With DFT (r2SCAN), we obtain for CN<sub>4</sub>Sc<sub>3</sub>ThZr (C2/m) a B<sub>0</sub> of 177 GPa.
With DFT (r2SCAN), we obtain for CaF<sub>8</sub>Y<sub>2</sub> (Cm) a B<sub>0</sub> of 79 GPa.
Calculations on AlF<sub>10</sub>GaNa<sub>4</sub> (C2/m) with SevenNet-0+D3(BJ) (machine-learned potential) yield a B<sub>0</sub> of 50 GPa.
Calculations on MgNi5As2 (Immm) with DFT (r2SCAN) yield a B<sub>0</sub> of 148 GPa.
With r²SCAN+rVV10, we obtain for AgP<sub>12</sub>Rh<sub>4</sub> (Im-3) a B<sub>0</sub> of 167 GPa.
Calculations on Ag<sub>2</sub>CuPd<sub>5</sub> (I4/mmm) with EAM (force field) yield a B<sub>0</sub> of 166 GPa.
With DFT-PBEsol, we obtain for CoPdScSn (P4/nmm) a B<sub>0</sub> of 146 GPa.
With r²SCAN+rVV10, we obtain for Hg<sub>2</sub>Se<sub>4</sub>Si (I-42m) a B<sub>0</sub> of 34 GPa.
With DFT (r2SCAN), we obtain for Ba<sub>2</sub>O<sub>5</sub>Te<sub>2</sub> (Pm) a B<sub>0</sub> of 45 GPa.
With DFT-PBEsol, we obtain for CNNbZr (Pmma) a B<sub>0</sub> of 285 GPa.
Calculations on Ni<sub>3</sub>S<sub>3</sub>SeV (R3m) with DFT (r2SCAN) yield a B<sub>0</sub> of 51 GPa.
With r²SCAN+U, we obtain for FeO<sub>4</sub>Pt (Cmmm) a B<sub>0</sub> of 200 GPa.